Simulation summary

crystal & space group & method & computed band gap [eV] \\
\hline
Sr-Mg-Al compound SrMg$_2$Al$_2$ & I4/mmm & HSE & 0.00 \\